Simulation summary

Crystal  Symmetry  Method  net spin moment [μ_B/atom]
rhombohedral Al7 Au3 Yb1  R-3c  r²SCAN  0.00